Computed values

PBEsol0 run on HfZrO4 in Pban finished: calculated electronic band gap = 6.64 eV
r²SCAN run on VS2, sheet, two layers, turned 180°, S over V finished: calculated electronic band gap = 0.00 eV
HSE06@PBE run on lanthanum sulfide chloride in P4/nmm finished: calculated electronic band gap = 2.06 eV
r²SCAN run on rubidium potassium copper fluoride (Rb2KCuF6) in Fm-3m finished: calculated electronic band gap = 2.34 eV
HSE06 run on Al2BaSe2S2 in Cccm finished: calculated electronic band gap = 4.32 eV
G0W0 with spin-orbit coupling run on sodium platinum oxide (Na2PtO2) in Immm finished: calculated electronic band gap = 3.56 eV
HSE06 run on TaBiO2F4 in I-4m2 finished: calculated electronic band gap = 3.49 eV
HSE06@PBE run on spinel magnesium orthosilicate finished: calculated electronic band gap = 6.94 eV; vs lab value: Mg2SiO4 (forsterite, Pnma): band gap 8.7 eV (300 K, normal-incidence specular reflectance)